DFT results

LaScHfO$_5$ (space group C2/m) was studied in r2SCAN meta-GGA, where its volumetric mass density equals 6.76 g/cc and its atomisation energy per atom equals 7.36 eV atom⁻¹.
Pd(100) on a Sr$_2$ZnN$_2$(001) substrate, fit 2 was studied in r2SCAN+rVV10 (remark: this method failed a lab check: work of separation), where its work of separation per unit area equals 1.57 J/m2.
The B-F pair (B$_{Si}$–F$_{O}$) in alpha-quartz SiO$_2$ (space group P3$_2$21) was studied in PBE0 (remark: B_Si–F_O(-2) has rearranged away from the named sites), where its (0/2−) transition level above the valence band equals 7.64 eV.
Within r2SCAN meta-GGA, ScTi$_3$Sn$_2$C$_2$ (space group P3m1) is found to have an Im ε$_{inter}$ at ħω = 3 eV of 14 and an Im ε$_{inter}$ at ħω = 5 eV of 12.
NaAl(CO$_3$)(OH)$_2$ (space group Imma) was studied in r2SCAN meta-GGA, where its linear pressure coefficient of E$_g$ equals 111 meV/GPa, its calculated band-gap deformation potential dE_g/d ln V equals -6.50 eV and its bulk modulus B equals 58.5 GPa.
Within r2SCAN meta-GGA, HfTaAl$_6$ (space group P4/mmm) is found to have a (ρλ)_max (worst transport axis) of 37.2 ×10⁻¹⁶ Ω m².
Within r2SCAN meta-GGA, TiV$_4$Mo (space group F$\bar{4}$3m) is found to have an unscreened intraband plasma energy of 3.21 eV, a lowest bulk plasmon energy of 10.53 eV, a solar absorptivity of the opaque material of 37 %, a T$_{vis}$ of a 10 nm film of 10 % and a mean ε2 over 800–2500 nm (interband only, no Drude term) of 48.
NiPd$_7$Pt$_4$ (space group P$\bar{3}$m1) was studied in r2SCAN meta-GGA, where its density of states at the Fermi level with spin-orbit coupling equals 1.41 per eV per atom.
Within HSE06 hybrid DFT, the LiCaSn (11$\bar{2}$0) surface (space group P$\bar{6}$m2) (4.9 Å thick film) (remark: doubtful) is found to have a work function of 3.07 eV.
BaSnAs2 (space group I4/mcm) was studied in r2SCAN+rVV10, where its DOS at the Fermi level equals 0.022 per eV per atom.
Ni$_{14}$PtSn (space group Amm2) was studied in r2SCAN meta-GGA, where its (ρλ)_max (worst transport axis) equals 12.1 ×10⁻¹⁶ Ω m² and its transport spin polarization P$_t$ equals 61 %.
YPt$_3$(100) on a MgO(100) substrate was studied in r2SCAN+rVV10, where its shortest film–substrate distance equals 2.35 angstrom and its dipole-induced potential shift at the interface equals 2.17 eV.
BaCa$_4$Mg$_5$ (space group P4/mmm) was studied in r2SCAN meta-GGA, where its formation energy per atom equals -0.07 eV atom⁻¹.
Within rev-vdW-DF2, MgCd$_4$S$_5$ (space group R3m) (remark: doubtful: it includes the strain energy of another functional's geometry) is found to have a formation energy per atom of -0.87 eV atom⁻¹.
Within r2SCAN+D3(BJ), the SrMgZn$_2$F$_8$ (0 1 0) surface (space group Cmmm) (10.6 Å thick film) is found to have a surface energy per unit area of 0.58 J/m2.
Within r2SCAN meta-GGA, Au7ZnAl2 (space group I4/mmm) is found to have an elastic stiffness C11 of 166 GPa, an elastic stiffness C12 of 89.6 GPa, an elastic stiffness C13 of 117 GPa, an elastic stiffness C33 of 169 GPa, an elastic stiffness C44 of 36.0 GPa and an elastic stiffness C66 of 5.3 GPa.
Ca$_7$Si$_3$N$_2$ (space group P2/m) was studied in r2SCAN meta-GGA, where its V/N equals 22.1 Å^3/atom.
A (110)-oriented film of FeIr$_4$Zn (approximately 8 Å thick, with Co on the outermost Fe sites) was studied in DFT (PBEsol), where its average nearest-neighbor distance equals 2.540 angstrom, its thickness t measured between outermost atomic centres equals 6.129 angstrom and its nearest-neighbour separation between a substitutional atom and the host film equals 2.470 angstrom.
Within HSE06 hybrid DFT, the C$_6$H$_6$CdN$_{10}$O$_2$S (1 0 1) surface (space group P$\bar{1}$) (2 O (out of C$_2$H$_2$O$_2$N) termination above S (out of NS), N (out of NS), N, HN$_2$, C$_2$H$_2$N (out of C$_2$H$_2$O$_2$N) and CHN, from the bulk band edges) is found to have a surface electron affinity χ of 3.05 eV.
PbCdS$_2$ (space group P3m1) (same cell size and shape as PbCdSe$_2$) was studied in HSE06 hybrid DFT, where its calculated bandgap energy equals 1.84 eV.
Within DFT-LDA, a (110)-oriented film of Y$_2$RuCo (approximately 7 Å thick, with Pt on the outermost Co sites) is found to have a net magnetization of 0.00 μB per atom.
Within HSE06 hybrid DFT, MgW$_2$N$_4$ (space group R$\bar{3}$m) is found to have a calculated bandgap energy of 2.07 eV.
Within Boltzmann equation in PET-OMat, on a structure that the potential relaxed and DFT didn't, Cu$_2$CoSiO$_5$ (space group C2/c) (temperature: 300, grain: 50) (remark: without scattering by spins) is found to have a mean LTC at 300 K (phonon Boltzmann equation, machine-learned force field) of 1.27 W m⁻¹ K⁻¹, a κ$_{ph}$ at 300 K along the most thermally conductive direction, from the BTE using a machine learning potential (MLP) of 1.90 W m⁻¹ K⁻¹, a lattice thermal conductivity along the least conductive direction at 300 K (BTE, machine-learned potential) of 0.86 W m⁻¹ K⁻¹, a max/min LTC anisotropy at 300 K (MLIP-BTE) of 2.20, a κ$_L$,avg (300 K, isotopically pure, BTE, MLIP) of 1.27 W m⁻¹ K⁻¹ and a phonon thermal conductivity along a at 300 K from the BTE with MLIP force constants of 1.10 W m⁻¹ K⁻¹.
AgCr(SO4)2 (space group C2/m) was studied in HSE06 hybrid DFT, where its calculated E$_g$ (direct) equals 4.19 eV.